Na13Ta3W2Se20 in Cc; r2SCAN+rVV10; unit cell volume (Z = 4) 4116 Å³
TiTaN3 in C2/m; r2SCAN; cell volume (40 atoms) 486.0 Å³
Ba2TiSnO6 in P4/mmm; PBEsol; volume of the conventional unit cell (Z = 1) 134.0 Å³; volume per atom 13.40 Å³
Ru3Sn7 in Im-3m; BLYP; volume of the conventional unit cell 907.6 Å³; number of atoms in the cell 40
CsTi7Bi3 in P-3m1; r2SCAN+rVV10; volume of the unit cell (22 atoms) 528.2 Å³
Al3PAsSb in P3m1; PBEsol; volume of the conventional unit cell (Z = 1) 143.8 Å³
ordered Ba0.5Ca0.5Y2O4 in F-43m; BEEF-vdW; volume of the unit cell (56 atoms) 962.2 Å³
CoPdO3 in R-3; MACE-MPA-0 (machine-learned potential); unit-cell volume (hexagonal axes, 30 atoms) 329.6 Å³
tetragonal BiOBr in P4/nmm; r2SCAN+D4; cell volume (6 atoms) 127.1 Å³
NbTa8 in I4/mmm; r2SCAN; unit cell volume (Z = 2) 324.7 Å³
Zn7CuO8 in P4/mmm; MACE-MPA-0 (machine-learned potential); unit cell volume 161.9 Å³; number of atoms in the cell 16; volume per atom 10.12 Å³
Zr6PtGa2 in P-62m; PBE; cell volume (Z = 1) 186.6 Å³
hexagonal BaVSe3 in P63/mmc; PET-OMat-S (machine-learned potential); cell volume (10 atoms) 256.5 Å³; volume per atom 25.65 Å³
Cd3Se2Te in Immm; PBEsol; unit-cell volume (12 atoms) 287.9 Å³
Ca2Mg10AlGa3 in C2; PET-OMat-S (machine-learned potential); unit cell volume (32 atoms) 748.9 Å³
ScIn2Al3N6 in P3m1; PBE; cell volume 156.4 Å³; number of formula units Z 1